First-principles data

phosphophyllite (Zn$_2$Fe(PO$_4$)$_2$·4H$_2$O)
functional: r2SCAN+U
unit-cell volume (50 atoms): 473.5 Å³
volume per atom: 9.470 Å³

aluminum niobate (space group F$\bar{4}$3m, No. 216)
functional: r²SCAN
unit-cell volume (Z = 4): 565.9 Å³

HfNbN$_2$ (space group C2/m, No. 12)
functional: r²SCAN
unit-cell volume: 179.8 Å³
number of atoms in the cell: 16

Mn$_3$Ni$_2$Ga (space group Pmmm, No. 47)
functional: r²SCAN
unit-cell volume (Z = 2): 156.0 Å³

MnCo2Al (space group Fm-3m)
functional: vdW-DF2
unit-cell volume: 194.0 Å³
number of atoms in the cell: 16

SnPtS$_2$Se$_2$ (space group P2/m, No. 10)
functional: PBE+D3(BJ)
unit-cell volume (Z = 1): 129.6 Å³
volume per atom: 21.61 Å³

CsRbSiSeS$_2$ (space group C2/m, No. 12)
functional: r2SCAN+rVV10
unit-cell volume (Z = 4): 763.9 Å³

EuMgZnN$_2$ (space group P3m1, No. 156)
functional: r²SCAN
unit-cell volume: 67.20 Å³
number of atoms in the cell: 5
volume per atom: 13.44 Å³

Mg15Rh3CuHg2 (space group C2/m)
functional: r²SCAN
unit-cell volume: 826.3 Å³
number of formula units Z: 2
volume per atom: 19.67 Å³

AuAlSe$_2$ (space group I$\bar{4}$2d, No. 122)
functional: CAM-B3LYP
unit-cell volume: 392.8 Å³
number of formula units Z: 4

BaSc2Se4 (space group Pmmn)
functional: r²SCAN
unit-cell volume: 819.8 Å³
number of formula units Z: 4

La$_5$NiSn$_2$ (space group Pbam, No. 55)
functional: r²SCAN
unit-cell volume: 508.8 Å³
number of formula units Z: 2
volume per atom: 31.80 Å³

Hf$_2$As (space group I4/mmm, No. 139)
functional: r²SCAN
unit-cell volume: 227.4 Å³
number of atoms in the cell: 12
volume per atom: 18.95 Å³

silicon disulfide (space group Pna2$_1$, No. 33)
functional: HSE
unit-cell volume (Z = 4): 269.8 Å³

thiourea (space group P2$_1$/c, No. 14)
functional: r2SCAN+D3(BJ)
unit-cell volume (32 atoms): 367.3 Å³
volume per atom: 11.48 Å³

ZnWO4 (space group P2/c)
functional: r²SCAN
unit-cell volume: 131.4 Å³
number of atoms in the cell: 12

In$_2$SeS (space group R3m, No. 160)
functional: DFT-LDA
unit-cell volume (hexagonal axes): 319.5 Å³
number of formula units Z: 3
volume per atom: 26.63 Å³

Sc$_3$Ni$_6$ZnIn$_2$ (space group Immm, No. 71)
functional: HSE
unit-cell volume: 351.8 Å³
number of atoms in the cell: 24
volume per atom: 14.66 Å³

Bi$_3$SbGe$_2$O$_{10}$ (space group P1, No. 1)
functional: GGA-PBEsol
unit-cell volume: 229.7 Å³
number of formula units Z: 1
volume per atom: 14.36 Å³

C$_4$H$_5$PO$_4$S (space group P$\bar{1}$, No. 2)
functional: r2SCAN+rVV10
unit-cell volume: 352.3 Å³
number of formula units Z: 2
volume per atom: 11.74 Å³

ordered In$_{0.25}$Ga$_{0.75}$As$_{0.375}$P$_{0.125}$Sb$_{0.5}$ (space group Fmm2, No. 42)
functional: HSE
unit-cell volume (64 atoms): 1716 Å³

Ru$_2$ZrIn (space group Fm$\bar{3}$m, No. 225)
functional: r²SCAN
unit-cell volume (16 atoms): 268.3 Å³
volume per atom: 16.77 Å³

Co$_3$Si$_2$O$_5$(OH)$_4$ (space group P31m, No. 157)
functional: r2SCAN+U+rVV10
unit-cell volume: 178.6 Å³
number of formula units Z: 1

ordered HgS$_{0.5}$Te$_{0.5}$ (space group P3m1, No. 156)
functional: r²SCAN
unit-cell volume: 123.3 Å³
number of atoms in the cell: 4
volume per atom: 30.82 Å³